Computed values

HSE06 predicts that BaMgCuAs2 (I-4m2) (remark: doubtful: it relaxed to a cell whose proportions differ from the given one's by over 8%) has a unit cell volume of 228.2 Å³, a number of formula units Z of 2 and a volume per atom of 22.82 Å³.

PBEsol gives MnFeAuAl (F-43m, No. 216) a unit cell volume (16 atoms) of 215.2 Å³ and a volume per atom of 13.45 Å³.

PBEsol gives MgTaRh2 (Fm-3m, No. 225) a unit-cell volume of 240.8 Å³ and a number of formula units Z of 4.

r2SCAN gives SrAu3In3 (Pmmn, No. 59) a conventional cell volume (14 atoms) of 328.4 Å³.

PET-MAD-S 1.6 (machine-learned potential) gives Ta3TiC4 (Pm-3m, No. 221) a volume of the conventional unit cell (Z = 1) of 87.06 Å³ and a volume per atom of 10.88 Å³.

r2SCAN gives NaAgTe (P6_3/mmc, No. 194) a volume of the conventional unit cell of 157.6 Å³, a number of atoms in the cell of 6 and a volume per atom of 26.26 Å³.

r2SCAN+rVV10 predicts that Hg3InSe4Br (P1, No. 1) has a unit cell volume (Z = 1) of 264.6 Å³.

SevenNet-l3i5 (machine-learned potential) predicts that PdNiSi (P4/nmm, No. 129) has a volume of the unit cell of 77.46 Å³ and a number of formula units Z of 2.